According to r2SCAN meta-GGA, H16 N4 Nb1 O12 W3 (I$\bar{4}$m2) has a volumetric mass density of 5.99 g/cm³, a signed distance to the hull of all other phases (positive above) of 44 meV/atom, a cohesive energy of the solid of 4.61 eV per atom and a DOS at the Fermi level of 0.11 per eV per atom.
According to r2SCAN meta-GGA, Pt6AuBi (Fm-3m) has a volumetric mass density of 19.67 g/cm³, a mean nearest-neighbour distance of 2.865 angstrom, a lattice parameter along the a axis of 8.104 angstrom and a Bi-site bond length averaged over the 12 nearest neighbours of 2.865 angstrom.
At the a learned potential level, amorphous Ge35Si8S57 shows a specific mass of 2.975 g/cm³, an atomic density of 39.000 atoms/nm³ and a MCN of 2.794.
At the r2SCAN meta-GGA level, Co7Rh (Fm-3m) shows a volumetric mass density of 9.39 g/cm³, a cohesive energy of the solid of 4.80 eV per atom and a DOS at the Fermi level of 0.725 per eV per atom.
At the r2SCAN+rVV10 level, amorphous Zr83Hf10Al7 oxide (remark: a learned potential made the glass) shows a specific mass of 5.70 g/cm³.
At the r2SCAN meta-GGA level, Co1 Fe3 (Cmmm) shows a volumetric mass density of 8.18 g/cm³.
According to r2SCAN+rVV10, a-Sb$_{0.59}$Se$_{0.35}$Sn$_{0.06}$ (remark: a learned potential made the glass) has a specific mass of 5.75 g/cm³.
According to r2SCAN+rVV10, Ag1 Nb1 S2 (P6$_{3}$/mmc) has a volumetric mass density of 5.83 g/cm³, a signed distance to the hull of all other phases (positive above) of -12 meV/atom, a cohesive energy of the solid of 4.97 eV per atom and a DOS at the Fermi level of 0.10 per eV per atom.